First-principles data

Compound & Symmetry & Theory & Result \\
\hline
Ca$_{3}$MgO & Pm$\bar{3}$m & MS0 & unit cell volume 124.3 Å³; number of formula units Z 1 \\
NaBaBS$_{3}$ & P2$_{1}$/c & r2SCAN+rVV10 & volume of the unit cell 541.4 Å³; number of atoms in the cell 24 \\